First-principles data

Crystal & Space group & Theory & Remark & Result \\
\hline
Y-Zn-Al compound YZn$_{10}$Al$_2$ & Fmmm, orthorhombic & r²SCAN & metallic, and in good metals electrons carry most of the heat & electronic heat conductivity λ$_e$ at 300 K by the Wiedemann–Franz–Lorenz law 41 W/m-K; Pugh's ratio B/G 1.59; speed of longitudinal sound waves 5.06 km s⁻¹; transverse wave speed c$_T$ 2.96 km s⁻¹; average sound speed v$_{avg}$ 3.29 km s⁻¹; θ$_{Debye}$ 392 K; κ$_{ph}$,min 0.98 W/m-K \\
PdTe$_2$Se$_4$ & Cmmm, orthorhombic & r²SCAN+rVV10 & - & average Bader volume of Pd 16.6 Å^3; average Bader volume of Te 27.3 Å^3; average Bader volume of Se 28.1 Å^3 \\